Calculated properties

Cd₄Se₃S (space group P4̄3m) was studied in r²SCAN, where its rigidity modulus equals 16 GPa and its E equals 43 GPa. Within r²SCAN, CoPt₄Zn (space group P4/mmm) is found to have a rigidity modulus of 84.4 GPa, an E of 226 GPa, a ν of 0.34, a mass density of 17.6 g/cm^3, a bulk modulus under hydrostatic loading of 232 GPa and a universal elastic anisotropy index of 0.65.